DFT results

Within DFT (r2SCAN), ZnMn3Cr8S16 (R3m) is found to have a vibrational entropy at 50 K of 36 J/(mol K), a vibrational entropy at 100 K of 160 J/(mol K), a vibrational entropy at 200 K of 451 J/(mol K), a vibrational entropy at 298 K of 680 J/(mol K), a vibrational entropy at 600 K of 1137 J/(mol K) and a vibrational entropy at 1000 K of 1487 J/(mol K).